According to r2SCAN+rVV10, Bi2Ge3Se6 in R3m has a percent change of axes for 1 percent of volume (a) of 0.18 and a percent change of axes for 1 percent of volume (c) of 0.64. In the lab, Y3Ga5O12 (Ia-3d) shows a band gap of 6.6 eV (garnet, 298 K). At the G₀W₀@r2SCAN, plus r2SCAN's shift by spin-orbit coupling level, Y3Ga5O12 garnet (at the r2SCAN geometry) shows a calculated least direct gap of 6.03 eV. At the DFT (r2SCAN) level, Ni2AgSn4 intermetallic in R-3m shows a shear modulus of 42.4 GPa, a Young's modulus of 110 GPa, a Poisson ratio of 0.30, a density of 8.37 g/cm³, a hydrostatic bulk modulus of 90.7 GPa and a universal anisotropy index of 0.22. At the DFT (r2SCAN) level, Pt3As2 (platinum arsenide) in Ibam shows a formation energy of -0.31 eV/atom. According to r2SCAN+U, FrW2O6 (francium tungsten oxide) in I4_1/amd has a site moments (W) of 0.26 μB. In the lab, Sc2O3 (phase not stated) shows a static permittivity of 14 (single crystal, 298 K, 50 Hz to 50 kHz). At the DFT (PBEsol) level, scandium oxide in R3m shows a static dielectric constant of 25.6. According to DFT (PBEsol), LiLaNCl in R3m has a shear modulus (Hill average) of 14.68 GPa, a Young's modulus (Hill average) of 39.96 GPa, an elastic constant C11 of 87.05 GPa, an elastic constant C12 of 46.60 GPa and an elastic constant C13 of 25.48 GPa. At the DFT (r2SCAN) level, Ti2CoIr2CuAl2 in P-4m2 shows a mean Bader charge (Ti) of 1.50 e, a mean Bader charge (Co) of -0.57 e, a mean Bader charge (Ir) of -2.87 e, a mean Bader charge (Cu) of -0.54 e and a mean Bader charge (Al) of 1.92 e. At the DFT (r2SCAN) level, VZn5 intermetallic in Cmmm shows a field gradient Vzz (V) of -1.18 ×10²¹ V/m², a field gradient's asymmetry (V) of 0.45, a quadrupole coupling size (V) of 1.48 MHz and a highest NQR line (V) of 0.311 MHz. According to r2SCAN+rVV10 with HSE06 band edges, the ScNbO4(010)/BaTe(100) interface has a valence offset (film less substrate) of -3.20 eV and a conduction offset (film less substrate) of -0.104 eV. At the DFT (r2SCAN) level, the (Zn_{Al} + Vac_{O}) complex in sapphire (alumina) (remark: at or just beyond a band edge in HSE06) shows a transition level above valence band (-1/-2) of 7.37 eV. According to DFT (r2SCAN), Ni6ZnIn intermetallic in P4/mmm has an electrons per atom (filled shells, In 5p) of 2.6 and a band centre from the Fermi level (filled shells, In 5p) of -4.15 eV. According to r2SCAN+rVV10 shifted to the HSE06 gap, C8H11N9O5 in P21/m has a refractive index at 589 nm (along b) of 1.47, a refractive index at 589 nm (at 3° from a) of 1.99 and a refractive index at 589 nm (nearly perpendicular to the ab plane) of 2.13. According to DFT (r2SCAN), MgZr2Ni9 intermetallic in P4/mmm has a unscreened plasma energy of free electrons of 2.99 eV, a least unscreened plasma energy over polarisations of 2.56 eV, a lowest plasmon of 14.71 eV, a plasmonic quality −ε1/ε2 at 633 nm of 0.16, a sunlight absorbed by an opaque piece of 39 % and a daylight through a 10 nm film of 14 %. At the DFT (r2SCAN) level, CaScPt2Zn intermetallic in I-4m2 shows a states at Fermi level with spin-orbit coupling of 0.45 per eV per atom and a cohesive energy with spin-orbit coupling of 4.52 eV/atom. According to DFT (r2SCAN), CuCdPu2O8 in Cmmm has a formation energy of -2.08 eV/atom. At the optB88-vdW level, BaCaAg2As2 (barium calcium silver arsenide) in P-3m1 ((11-20) plane strained biaxially by +2%) shows an energy relative to the unstrained cell of 5.467 meV/atom and a mean in-plane stress, positive in tension of 1.669 GPa. According to r2SCAN+rVV10 with HSE06 band edges, Sn on Sb's site in hexagonal Rb3Sb in P63/mmc has a unpaired electrons (charge +1) of 2 and a unpaired electrons (charge 0) of 1. At the DFT (r2SCAN) level, BaPt5Ge3 (barium platinum germanide) in Cmcm shows an interband ε2 (0.5 eV) of 45, an interband ε2 (0.75 eV) of 39, an interband ε2 (1 eV) of 29, an interband ε2 (1.25 eV) of 25, an interband ε2 (1.5 eV) of 24 and an interband ε2 (2 eV) of 17. At the r2SCANh level, Cu2CdSiSe4 in I-42m shows a static dielectric constant of 10.0. According to r2SCAN+U, cesium aluminate in Cmce has a density of 4.29 g/cm³. According to DFT (r2SCAN), La2Co2Te in P63/mmc has a states at the Fermi level of 0.40 per eV per atom. According to hybrid DFT (HSE06), LiAcCl4 in I41/a has a calculated band gap of 6.89 eV. According to DFT (r2SCAN), gadolinium zirconate in C2/m (calculated at 600 K) has a frequency below which heat is carried in 100 nm grains (50%) of 56 cm-1 and a frequency below which heat is carried in 100 nm grains (90%) of 367 cm-1. At the DFT (r2SCAN) level, Ti4FeC3 (titanium iron carbide) in Pmma shows a formation energy of -0.71 eV/atom. At the r2SCAN+U level, Cr4V2O9 (chromium vanadium oxide) in P-3c1 (calculated at 300 K) shows a cubic forces at classical thermal displacements percent of harmonic of 15, a four phonon percent of heat carrying phonons scattering of 2 and a tunnelling percent of conductivity of 3. According to hybrid DFT (HSE06), HgBiSb in P21/m has a calculated band gap with spin-orbit coupling of 0.00 eV. At the r2SCAN+SOC level, free holes in CdAlCl4 (cadmium aluminum chloride) in P-1 (remark: The holes are so heavy that they may hop rather than move in bands, which the calculation assumes) shows a Seebeck coefficient at 600 K (doping 1e+18 per cm³) of 782 μV/K, a Seebeck coefficient at 600 K (doping 1e+19 per cm³) of 583 μV/K, a Seebeck coefficient at 600 K (doping 1e+20 per cm³) of 384 μV/K and a Seebeck coefficient at 600 K (doping 1e+21 per cm³) of 180 μV/K. At the an independent-particle absorption spectrum (r2SCAN, shifted to HSE06's gap) level, CuNb2HS4 in Pmma shows a calculated height of the onset of absorption above the band gap of 0.80 eV, a birefringence at 589 nm of 0.928 and a refractive index at 589 nm of 4.56. At the DFT (PBEsol) level, BaSrHgBi2 intermetallic in Cmc2_1 shows a volume of 35.6 Å³/atom. At the DFT (r2SCAN) level, VFe4Pt intermetallic in F-43m shows a states at the Fermi level of 0.57 per eV per atom. At the DFT (r2SCAN) level, Ti2ZnN (titanium zinc nitride) in R-3m shows a mean Bader charge (Ti) of 1.44 e, a mean Bader charge (Zn) of -0.97 e and a mean Bader charge (N) of -1.91 e.